Compound & Symmetry & Theory & Result \\
\hline
YHf$_{2}$B$_{6}$ & P6/mmm & r2SCAN & unit cell volume (Z = 1) 95.13 Å³ \\
wolframite-type GaNbO$_{4}$ & - & PET-MAD-S 1.6 (machine-learned potential) & unit-cell volume 127.1 Å³; number of formula units Z 2; volume per atom 10.59 Å³ \\
KMoO$_{3}$ & Pm$\bar{3}$m & PBE & conventional cell volume 61.55 Å³; number of atoms in the cell 5 \\
Li$_{3}$MgGa$_{4}$ & P$\bar{4}$m2 & PBEsol & volume of the conventional unit cell 128.9 Å³; number of atoms in the cell 8; volume per atom 16.11 Å³ \\
Hf$_{3}$TiNb$_{2}$N$_{6}$ & P$\bar{3}$m1 & PBEsol & cell volume 129.5 Å³; number of formula units Z 1 \\
CaPt$_{2}$AlSn & P4/nmm & r2SCAN & volume of the unit cell (10 atoms) 203.2 Å³ \\
MgTe & P4/nmm & r2SCAN+D3(BJ) & unit cell volume 124.4 Å³; number of atoms in the cell 4 \\
Ga3B4N6As & R3m & r2SCAN & unit-cell volume (hexagonal axes) 394.1 Å³; number of formula units Z 3; volume per atom 9.384 Å³ \\
6H-ZnS & - & AM05 & unit-cell volume 232.8 Å³; number of atoms in the cell 12 \\
Cd2ZrSnO6 & R3 & r2SCAN & cell volume V (hexagonal axes, 30 atoms) 380.4 Å³; volume per atom 12.68 Å³ \\
SnBiSbTe$_{4}$ & C2/m & r2SCAN+rVV10 & volume of the unit cell 936.7 Å³; number of atoms in the cell 28; volume per atom 33.45 Å³ \\
TiV$_{2}$O$_{4}$ & Cm & r2SCAN+U & unit cell volume 310.0 Å³; number of atoms in the cell 28 \\
Sc$_{5}$BN$_{6}$ & R32 & MACE-MPA-0 (machine-learned potential) & cell volume (hexagonal axes, 36 atoms) 454.8 Å³ \\
MgCdS$_{2}$ & P1 & r2SCAN & volume of the conventional unit cell 185.4 Å³; number of atoms in the cell 8 \\
HfVNiSi$_{2}$ & I$\bar{4}$m2 & PBEsol & volume of the unit cell 142.6 Å³; number of formula units Z 2 \\
NdCu4Ag & F-43m & r2SCAN+rVV10 & unit cell volume (Z = 4) 365.0 Å³ \\